Computed values

compound  space group  functional  result
SnPb₃Te₄  C2/m  PET-MAD-S 1.6 (machine-learned potential)  cell volume V (Z = 2) 551.9 Å³
Pd₃Pt  Cmmm  WC  cell volume V (8 atoms) 118.2 Å³; volume per atom 14.77 Å³